First-principles data

According to PBEsol, InGa2AlAs2P2 in P2 has a unit-cell volume (8 atoms) of 181.4 Å³.
At the r2SCAN level, Ta2WRu in Fm-3m shows a unit-cell volume of 259.5 Å³ and a number of atoms in the cell of 16.
At the r2SCAN+rVV10 level, CsCe2S6 in Amm2 shows a unit-cell volume of 502.4 Å³ and a number of formula units Z of 2.
At the r2SCAN level, wurtzite zinc monoselenide in P63mc shows a unit-cell volume (4 atoms) of 90.47 Å³.
According to LDA, zinc-blende CdTe in F-43m has a unit-cell volume (8 atoms) of 260.4 Å³.
According to MACE-MPA-0 (machine-learned potential), MgZrSi2O7 in C2 has a unit-cell volume of 262.7 Å³, a number of formula units Z of 2 and a volume per atom of 11.94 Å³.
According to rVV10, GeBi2Se4 in R3m has a unit-cell volume (hexagonal axes) of 610.6 Å³ and a number of atoms in the cell of 21.
According to r2SCAN+rVV10, β-tellurium(VI) oxide has a unit-cell volume (hexagonal axes) of 271.2 Å³ and a number of formula units Z of 6.
At the PBEsol level, Cu2PbZrS4 in Pm shows a unit-cell volume of 155.1 Å³ and a number of formula units Z of 1.
According to PBE, wurtzite LiF in P63mc has a unit-cell volume of 42.29 Å³ and a number of atoms in the cell of 4.
According to LDA, defect chalcopyrite CdAl2S4 in I-4 has a unit-cell volume (14 atoms) of 297.8 Å³ and a volume per atom of 21.27 Å³.
At the PET-OMAD-S (machine-learned potential) level, GaAl3N2As2 in Cmm2 shows a unit-cell volume of 254.2 Å³ and a number of formula units Z of 2.
At the PBEsol level, YAgSTe in Pmm2 shows a unit-cell volume of 98.10 Å³, a number of atoms in the cell of 4 and a volume per atom of 24.53 Å³.
At the HSE06 level, TaMnIrRh in I-4m2 (remark: doubtful: it relaxed to a cell whose proportions differ from the given one's by over 8%) shows a unit-cell volume (Z = 2) of 121.0 Å³.
According to r2SCAN+rVV10, Mg3VS4 in Pm-3m has a unit-cell volume (Z = 1) of 137.4 Å³ and a volume per atom of 17.18 Å³.
According to PBEsol, MgCdO2 in P4/mmm has a unit-cell volume of 46.36 Å³ and a number of atoms in the cell of 4.
According to PET-MAD-S 1.6 (machine-learned potential), δ-tungsten mononitride has a unit-cell volume (Z = 1) of 20.27 Å³ and a volume per atom of 10.13 Å³.
According to PBEsol+D3(BJ), zincblende aluminum monophosphide has a unit-cell volume of 160.5 Å³ and a number of atoms in the cell of 8.
According to PBEsol, BaCaZrNbO6 in F-43m has a unit-cell volume of 543.7 Å³ and a number of formula units Z of 4.
At the PBEsol level, BaBi in P-6m2 shows a unit-cell volume of 175.3 Å³ and a number of formula units Z of 2.
According to r2SCAN, Ca5Cu2Zn in I4/mcm has a unit-cell volume of 886.7 Å³ and a number of atoms in the cell of 32.
At the PBE level, chalcopyrite zinc germanium diarsenide in I-42d shows a unit-cell volume (16 atoms) of 375.8 Å³ and a volume per atom of 23.48 Å³.
According to PET-MAD-S 1.6 (machine-learned potential), V2SiAs2S2 in P-6m2 has a unit-cell volume (Z = 1) of 124.3 Å³.
At the PBE level, L21 NbFe2Al shows a unit-cell volume of 207.4 Å³ and a number of atoms in the cell of 16.